DFT results

C$_{24}$H$_{16}$Cu$_{4}$N$_{30}$ (P$\bar{1}$, #2) | HSE06 | calculated least direct gap 2.05 eV
monoclinic Cs₂Li₂P₂Se₆ (No. 12) | r2SCAN+rVV10 | hole mass (along b) 0.56 m_e | hole mass (at 2° from [10−1]) 1.8 m_e | hole mass (at 25° from the normal to the ab plane) 4.5 m_e
CsPu2Cl8 (P4/mmm) | r2SCAN+rVV10 | energy above hull 89 meV/atom | cohesive energy 3.98 eV/atom | density 4.23 g/cm³ | formation energy with spin-orbit coupling -2.276 eV/atom
La$_{3}$Pt$_{4}$Ga$_{2}$ intermetallic (C2/m, #12) | r²SCAN | states at the Fermi level 0.79 per eV per atom
spinel trizirconium tetranitride | HSE06 | calculated least direct gap 1.76 eV | density 5.81 g/cm³ | energy above competing phases 43 meV/atom; vs experiment: Zr3N4 (cubic (c-Zr3N4), I-43d): band gap = 1.6 eV; Zr3N4 (phase not stated): density = 5.9 g/cm³
Zr2Co2Ag (P4/mbm) | r²SCAN | Neel temperature 502 K | mean field temperature 794 K | Curie Weiss temperature 592 K | magnon bandwidth 848 meV | fastest magnon speed 74 km/s | slowest magnon speed 50 km/s
L12 Pt$_{3}$Sn, -0.5% biaxial strain in the (111) plane | MACE-MPA-0 (machine-learned potential) | lowest optical phonon at the zone centre (negative if imaginary) 80.41 cm⁻¹
tellurite (tellurium(IV) oxide) | r2SCAN+rVV10 | highest phonon frequency 724 cm-1 | highest longitudinal phonon frequency at gamma 720 cm-1 | mean phonon frequency 348 cm-1 | Debye temperature of the mean phonon frequency 668 K | widest phonon gap 21 cm-1 | zero point energy 64.8 meV/atom; vs experiment: TeO2 (tetragonal, P41212): Debye temperature = 232 K (single crystal, from elastic constants extrapolated to 0 K, ultrasonic elastic constants)
TiNiAl$_{6}$ intermetallic (C2/m, #12), C2/m order with 83% unlike pairs | r²SCAN | volume 14.8 Å³ per atom
sodium rhodium zirconium oxide NaRhZrO$_{4}$ (Imma, #74), V$_{Rh}$ | r2SCAN with HSE06 band edges (remark: further charges may be stable) | zero phonon line (electron capture at charge -2) 1.83 eV | relaxation energy (electron capture at charge -2) 0.76 eV | mean phonon energy (electron capture at charge -2) 65 meV | lower bound on the Huang Rhys factor (electron capture at charge -2) 11.6 | classical barrier to nonradiative capture (electron capture at charge -2) 0.38 eV | emission peak if radiative (electron capture at charge -2) 1.07 eV
ThB2C (R-3m) | derived from Eliashberg theory (on r2SCAN's linear response, with PBEsol's spin-orbit correction) | thermodynamic critical field at 0 K 0 mT
Sc$_{2}$Ir$_{3}$Ga intermetallic (P$\bar{3}$m1, #164) | r²SCAN | resistivity times mean free path along worst axis 188 ×10⁻¹⁶ Ω m²